formula, symmetry, method, Im ε_inter at ħω = 0.5 eV, Im ε_inter at ħω = 0.75 eV, Im ε_inter at ħω = 1 eV, Im ε_inter at ħω = 1.25 eV, Im ε_inter at ħω = 1.5 eV, Im ε_inter at ħω = 2 eV
MgPdCuGa, F-43m, r2SCAN, 37, 8.1, 3.1, 1.7, 1.1, 0.50